Compound	Symmetry	Case	Functional	Result	experiment
rocksalt PbSe	Fm-3m, #225	+2.25% biaxial strain in the (001) plane	LDA	calculated direct gap E_g,dir 0.261 eV	unstrained PbSe (rocksalt, Fm-3m): smallest direct gap = 0.29 eV (300 K)
Pd2SrP2	I4/mmm, #139	-	LDA	electronic DOS in a window of about ±0.2 eV centered on the Fermi energy 0.360 states/eV per atom	-